r2SCAN+rVV10 predicts that Li2IBr in P3m1, No. 156 has an energy above the convex hull of 19 meV atom⁻¹, an energy of cohesion of 3.08 eV per atom, a density ρ of 3.25 g/cm3 and a DFT+SOC formation energy of -1.522 eV per atom.

r2SCAN predicts that Ag3HS2 in R-3m has an energy above the convex hull of 31 meV atom⁻¹, an energy of cohesion of 2.91 eV per atom and a density ρ of 5.23 g/cm3.

r2SCAN predicts that Na4Be3O5 in C2/c, No. 15 has an energy above the convex hull of 18 meV atom⁻¹, an energy of cohesion of 4.70 eV per atom and a density ρ of 2.47 g/cm3.

r2SCAN+rVV10 gives C6H8O4Zn in P-1, No. 2 an energy above the convex hull of 102 meV atom⁻¹, an energy of cohesion of 4.72 eV per atom and a density ρ of 2.01 g/cm3.